| formula | space group | case | functional | direction-averaged surface stress (tensile positive) [N/m] |
|---|---|---|---|---|
| CsUZrTe<sub>5</sub> | Pmma | (011) face, top layer Te, then U | r2SCAN+rVV10 | -0.1 |